Simulation summary

| Formula | Space group | Theory | Sommerfeld coefficient γ [mJ/(mol K²)] |
|---|---|---|---|
| TiCu4Al | Cmmm | PBEsol+DMFT | 5.298 |
| Co6V5Si | Cmmm, orthorhombic | PBEsol+DMFT | 119.47 |
| CuReV2As2 | Imma, orthorhombic | PBEsol+DMFT | 9.330 |
| Pd2Cu3Rh | P4/mmm, tetragonal | PBEsol+DMFT | 21.054 |
| GaInNi12MoV | I4mm, tetragonal | PBEsol+DMFT | 33.17 |
| Mn2WReTa4 | Pmm2, orthorhombic | PBEsol+DMFT | 12.408 |
| AlRh2Ta | I4/mmm, tetragonal | PBEsol+DMFT | 3.808 |
| PtIrNb2Ca | Fmm2, orthorhombic | PBEsol+DMFT | 7.515 |